Calculated properties

r²SCAN run on MoCa3N4 (space group #31), at 600 K finished: size of cubic forces relative to harmonic forces in per cent for classical thermal motion = 20, percentage of the inverse lifetime of heat-carrying phonons due to four-phonon collisions = 8, percentage of lattice thermal conductivity from wave-like tunnelling = 10
r²SCAN run on AlZnPS (space group #160), at 300 K finished: lattice thermal conductivity κ_L in the a direction = 23 W/m·K, b-axis lattice thermal conductivity = 23 W/m·K, lattice thermal conductivity along [001] = 19 W/m·K
r2SCAN+U run on Mg3CuO4 (space group #65) finished: per-atom electron population of the occupied Cu(3d) states = 9.2, Cu 3d-band center vs. VBM (occupied states) = -3.92 eV, per-atom electron population of the occupied O(2p) states = 5.5, O 2p-band center vs. VBM (occupied states) = -3.09 eV
r²SCAN run on TiZr2Ba3O9 (space group #164) finished: highest lattice vibrational frequency = 793 cm^-1, highest longitudinal-optic mode frequency at the Brillouin zone centre = 786 cm^-1, first moment of the normalized phonon density of states = 290 cm^-1, first-moment Debye temperature = 557 K, widest phononic band gap = 151 cm^-1, vibrational zero-point energy = 54.0 meV atom⁻¹
r²SCAN run on Au4Mg2ScCa (space group #166) finished: average QTAIM charge of Ca = 1.39 e, average QTAIM charge of Sc = 1.67 e, average QTAIM charge of Mg = 1.57 e, average QTAIM charge of Au = -1.55 e
r2SCAN with HSE06 band edges run on Al6Ge5 (space group #167), C-for-Ge substitution, site 12c at 0 0 0.14, in the growth that favours it most finished: defect formation energy of the 0 charge state for E_F at the valence band edge = 1.90 eV, defect formation energy of the -1 charge state for E_F at the valence band edge = 2.81 eV, defect formation energy of the -2 charge state for E_F at the valence band edge = 3.81 eV
BEEF-vdW run on ordered Sb2Te0.5Se2.5 (space group #8) finished: lowest Γ-point phonon frequency excluding acoustic modes (imaginary reported as negative) = 32.77 cm^-1
r²SCAN run on Ga2Sr2O5 (space group #61) finished: Pugh's ductility index (B/G) = 1.79, longitudinal speed of sound = 5.25 km/s, shear sound velocity = 2.97 km/s, Debye velocity = 3.30 km/s, characteristic Debye temperature Θ = 405 K, minimum lattice thermal conductivity = 1.1 W/m·K
HSE run on Zn2KRbP2 (space group #164), (11-20) facet, 8.1 Å film finished: calculated E_g^dir = 1.996 eV
r²SCAN run on ZrCuGe2 (space group P4/nmm), (112) surface, ending in Ge over Zr2Cu2Ge2 finished: directionally averaged tensile surface stress = 1.8 N/m
r2SCAN+rVV10 run on TaHf2Se6 (space group #12) finished: elastic stiffness constant C44 = 31.2 GPa, elastic stiffness constant C55 = 35.8 GPa, elastic stiffness constant C66 = 24.8 GPa, elastic stiffness constant C15 = 15.7 GPa, elastic stiffness constant C25 = 7.8 GPa, elastic stiffness constant C35 = 27.9 GPa
r2SCAN+rVV10 run on SrCuSn2Se4 (space group Cmcm) finished: average QTAIM charge of Sr = 1.52 e, average QTAIM charge of Cu = 0.37 e, average QTAIM charge of Sn = 1.04 e, average QTAIM charge of Se = -0.99 e
r2SCAN+rVV10 run on Zr2KSe4 (space group #11) finished: shear elastic modulus = 20 GPa, modulus of elasticity = 50 GPa
r2SCAN+rVV10 run on Bi2CaO4 (space group #12) finished: lattice thermal conductivity κ_a at 300 K from r2SCAN BTE calculations = 2.80 W/m·K, lattice thermal conductivity along the b axis at 300 K (BTE, r2SCAN) = 6.35 W/m·K, c-axis phonon thermal conductivity κ_ph at T = 300 K (Boltzmann transport equation, r²SCAN meta-GGA) = 3.21 W/m·K, r2SCAN BTE mean free path Λ_50 at 50% thermal conductivity accumulation at 300 K = 14.4 nm, direction-averaged phonon thermal conductivity of the isotopically pure crystal at 300 K from the Boltzmann transport equation with r2SCAN = 4.10 W/m·K, four-phonon contribution to the total scattering rate of heat-carrying phonons at 300 K (BTE, r2SCAN) = 10.9 %
r2SCAN with spin–orbit coupling run on MgCu2GeTe4 (space group #121), CB electrons (remark: The undoped crystal's own electrons and holes change the coefficient by 10 μV/K or more up to 10¹⁸ per cm³ at 300 K, up to 10¹⁹ at 600 K and up to 10²⁰ at 900 K, and the second set's often at heavier doping and lower temperature too. Those values hang on the gap, and on giving electrons and holes the same relaxation time. r2SCAN usually makes a gap too narrow. HSE06 gives these bands a gap of 0.71 eV) finished: maximum PF/τ at 300 K = 5.0 ×10¹⁰ W/(m K² s), maximum PF/τ at 600 K = 13 ×10¹⁰ W/(m K² s), maximum PF/τ at 900 K = 23 ×10¹⁰ W/(m K² s)
r2SCAN+rVV10 with HSE06 band edges run on tetragonal MgF2(110)/cubic RuSi(110) stack, fit 2 finished: valence band offset (film relative to the substrate) = -5.66 eV, conduction band offset (film relative to the substrate) = 3.27 eV